Simulation summary

TiN (Immm) by DFT-PBEsol → unit cell volume (4 atoms) 37.21 Å³
S$_2$I (C2/m) by HSE06+D3(BJ) → unit cell volume 304.8 Å³, number of atoms in the cell 12, volume per atom 25.40 Å³
Ta$_4$BN (I$\bar{4}$m2) by SevenNet-l3i5 (machine-learned potential) → unit cell volume (12 atoms) 169.7 Å³, volume per atom 14.14 Å³
PbCaTl$_2$Br$_6$ (Fm$\bar{3}$m) by PET-OMAD-S (machine-learned potential) → unit cell volume 1481 Å³, number of atoms in the cell 40, volume per atom 37.02 Å³
V2S3 (R-3c) by DFT-PBEsol → unit cell volume (hexagonal axes, Z = 6) 448.6 Å³
PdCu2Ag (P4/mmm) by PET-OMat-S (machine-learned potential) → volume of the unit cell (4 atoms) 56.67 Å³
CuInS (Pnma) by DFT-PBEsol → unit cell volume (Z = 4) 231.8 Å³
B$_6$C (R$\bar{3}$m) by BEEF-vdW → unit-cell volume (hexagonal axes) 327.1 Å³, number of formula units Z 6
LaAcAg2Sb4 (Cm) by r2SCAN+rVV10 → cell volume V (Z = 2) 437.8 Å³
L21 AlRh$_2$Hf by DFT-r2SCAN → cell volume (Z = 4) 245.5 Å³
TaTiGeSi$_3$ (C2) by PET-OMat-S (machine-learned potential) → cell volume (12 atoms) 178.7 Å³, volume per atom 14.89 Å³
HfRh3 (Pm-3m) by PET-OMat-S (machine-learned potential) → cell volume 61.08 Å³, number of atoms in the cell 4
SiC (Ama2) by HISS → cell volume V 173.7 Å³, number of atoms in the cell 16, volume per atom 10.86 Å³
GaGe$_2$Sb (I$\bar{4}$2d) by HISS → unit cell volume (Z = 4) 409.2 Å³
SnAg$_3$ (Fm$\bar{3}$m) by PET-OMat-S (machine-learned potential) → unit-cell volume (Z = 4) 314.9 Å³
Cu2CaNaGe2 (P-3m1) by DFT-r2SCAN → volume of the unit cell 110.0 Å³, number of atoms in the cell 6, volume per atom 18.33 Å³